Simulation summary

We ran r²SCAN on Li2AgUSe4 (P2/m, monoclinic) and found that its nearest neighbours (Li–Se) is 2.70 Å, its nearest neighbours (U–Se) is 2.71 Å and its nearest neighbours (Ag–Se) is 2.72 Å. When Tl3In3VBr8 (R-3m) is calculated with r2SCAN+U+rVV10, the nearest neighbours (V–Br) is 2.70 Å, the nearest neighbours (In–Br) is 3.24 Å and the nearest neighbours (Tl–Br) is 3.26 Å. We ran r2SCAN+rVV10 on TlCrP2Se7 (C2, monoclinic) and found that its nearest neighbours (P–Se) is 2.18 Å, its nearest neighbours (Cr–Se) is 2.53 Å and its nearest neighbours (Tl–Se) is 3.45 Å. When RbCdSnBr5 (C2/c, monoclinic) is calculated with r2SCAN+rVV10, the nearest neighbours (Cd–Br) is 2.60 Å, the nearest neighbours (Sn–Br) is 2.86 Å and the nearest neighbours (Rb–Br) is 3.36 Å. We ran r²SCAN on Ba8PtAu4 (R-3m, rhombohedral) and found that its nearest neighbours (Ba–Pt) is 3.20 Å and its nearest neighbours (Ba–Au) is 3.23 Å. We ran r²SCAN on Ca3Ag2In4 (C2/m, monoclinic) and found that its nearest neighbours (Ag–In) is 2.80 Å, its nearest neighbours (Ca–In) is 3.24 Å and its nearest neighbours (Ca–Ag) is 3.25 Å. We ran r2SCAN+rVV10 on La3PoI7 (P3m1) and found that its nearest neighbours (La–I) is 3.18 Å and its nearest neighbours (La–Po) is 3.19 Å. When AgNi2Se3 (P-3m1, trigonal) is calculated with r²SCAN, the nearest neighbours (Ni–Se) is 2.30 Å and the nearest neighbours (Ag–Ni) is 2.71 Å. When SbTe2 (Cmce, orthorhombic) is calculated with r2SCAN+rVV10, the nearest neighbours (Sb–Te) is 3.04 Å. We ran r2SCAN+rVV10 on Na2RaCl4 (Cmcm, orthorhombic) and found that its nearest neighbours (Na–Cl) is 2.67 Å and its nearest neighbours (Ra–Cl) is 3.14 Å. When Ag2CdGeTe2Se2 (Fmm2) is calculated with r2SCAN+rVV10, the nearest neighbours (Ge–Se) is 2.41 Å, the nearest neighbours (Ge–Te) is 2.59 Å, the nearest neighbours (Ag–Se) is 2.61 Å and the nearest neighbours (Cd–Se) is 2.72 Å. When RbKIrF6 (P312, trigonal) is calculated with r²SCAN, the nearest neighbours (Ir–F) is 1.95 Å, the nearest neighbours (K–F) is 2.61 Å and the nearest neighbours (Rb–F) is 2.84 Å. We ran r²SCAN on Cm(BF4)3 (P63/m, hexagonal) and found that its nearest neighbours (B–F) is 1.33 Å and its nearest neighbours (Cm–F) is 2.40 Å. When CaPdAl (P-62m, hexagonal) is calculated with r²SCAN, the nearest neighbours (Pd–Al) is 2.71 Å and the nearest neighbours (Ca–Pd) is 2.90 Å. When Tl2PuF6 (P42/mnm, tetragonal) is calculated with r²SCAN, the nearest neighbours (Pu–F) is 2.16 Å and the nearest neighbours (Tl–F) is 2.68 Å. We ran r²SCAN on Mo5B2P (I4/mcm, tetragonal) and found that its nearest neighbours (B–B) is 2.00 Å, its nearest neighbours (Mo–B) is 2.32 Å and its nearest neighbours (Mo–P) is 2.54 Å. When YCuGe (P63/mmc, hexagonal) is calculated with r²SCAN, the nearest neighbours (Cu–Ge) is 2.41 Å and the nearest neighbours (Y–Cu) is 3.07 Å. When PaPtCu (P63/mmc) is calculated with r²SCAN, the nearest neighbours (Pt–Cu) is 2.57 Å and the nearest neighbours (Pa–Cu) is 3.02 Å. When NdClF2 (Cmcm) is calculated with r²SCAN, the nearest neighbours (Nd–F) is 2.39 Å and the nearest neighbours (Nd–Cl) is 2.87 Å. We ran r²SCAN on Mg2Pt3Zn (Cmmm, orthorhombic) and found that its nearest neighbours (Pt–Zn) is 2.66 Å and its nearest neighbours (Mg–Pt) is 2.68 Å. We ran r²SCAN on Cu3AmS3 (P-31m, trigonal) and found that its nearest neighbours (Cu–S) is 2.32 Å and its nearest neighbours (Am–S) is 2.81 Å. When Ca7NiIr2O12 (R32, rhombohedral) is calculated with r2SCAN+U, the nearest neighbours (Ir–O) is 2.00 Å, the nearest neighbours (Ni–O) is 2.18 Å and the nearest neighbours (Ca–O) is 2.30 Å. We ran r²SCAN on Ti3Cu4Ga4 (Immm, orthorhombic) and found that its nearest neighbours (Cu–Ga) is 2.37 Å, its nearest neighbours (Ti–Ga) is 2.78 Å and its nearest neighbours (Ti–Cu) is 2.81 Å. We ran r²SCAN on Sr2Ag3Ga (Fmmm, orthorhombic) and found that its nearest neighbours (Ag–Ga) is 2.61 Å and its nearest neighbours (Sr–Ag) is 3.39 Å.